With PBEsol+DMFT, we obtain for NiZn2O4 (Imma) ((010)-plane biaxial strain: -1.5%) an electronic heat capacity coefficient γ of 14.791 mJ/(mol K²).